Simulation summary

According to r2SCAN meta-GGA, tetragonal Sr3Pd2O7 (space group I4/mmm) has a unit-cell volume (Z = 2) of 318.2 Å³ and a volume per atom of 13.26 Å³.
At the PET-MAD-S 1.6 (machine-learned potential) level, rhombohedral Al4Ga3As7 (space group R3m) shows a unit cell volume (hexagonal axes) of 960.7 Å³ and a number of atoms in the cell of 42.
According to DFT (PBEsol), rhombohedral HfGe2N4 (space group R3m) has a cell volume V (hexagonal axes) of 468.9 Å³ and a number of formula units Z of 6.
At the DFT (PBEsol) level, triclinic Mg5CdS2Se4 (space group P1) shows a cell volume (Z = 1) of 302.7 Å³.
At the r2SCAN meta-GGA level, orthorhombic MgSnO3 (magnesium metastannate) (space group Amm2) shows a unit cell volume (Z = 2) of 166.5 Å³.
At the r2SCAN meta-GGA level, triclinic K2Sn4SeS7 (space group P1) shows a conventional cell volume of 424.4 Å³, a number of formula units Z of 1 and a volume per atom of 30.32 Å³.
At the rev-vdW-DF2 level, SbGaS3 (space group R3m) shows a cell volume (hexagonal axes) of 323.0 Å³ and a number of atoms in the cell of 15.
At the DFT (PBEsol) level, LaY4Ag (space group P4/mmm) shows a unit cell volume of 174.2 Å³, a number of atoms in the cell of 6 and a volume per atom of 29.04 Å³.
At the HSE06 hybrid DFT level, trigonal KCu3O2 (space group P-3m1) shows a volume of the unit cell (Z = 1) of 118.9 Å³.
According to r2SCAN meta-GGA, orthorhombic NiB3 (space group Fmmm) has a volume of the unit cell of 490.2 Å³ and a number of formula units Z of 16.
According to DFT (PBE), rhombohedral Ba2BiTaO6 (space group R-3) has a volume of the conventional unit cell (hexagonal axes) of 489.3 Å³ and a number of formula units Z of 3.
At the SevenNet-0+D3(BJ) (machine-learned potential) level, monoclinic C7H4Br2S (space group P21/m) (remark: doubtful: it relaxed to a cell whose proportions differ from the given one's by over 8%) shows a unit cell volume of 400.0 Å³ and a number of atoms in the cell of 28.
According to DFT (PBE), tetragonal NaLaHfZrO6 (space group I-4) has a unit cell volume (20 atoms) of 272.7 Å³ and a volume per atom of 13.63 Å³.
According to LAK, hexagonal HfPd2Mg (space group P63/mmc) has a unit cell volume (Z = 2) of 146.4 Å³ and a volume per atom of 18.31 Å³.
At the DFT (PBEsol) level, In2AlGaSe4 (space group Cm) shows a cell volume V of 410.9 Å³ and a number of formula units Z of 2.
According to HSE12, RuCoPt2Al6 (space group P3m1) has a volume of the unit cell of 149.6 Å³, a number of formula units Z of 1 and a volume per atom of 14.96 Å³.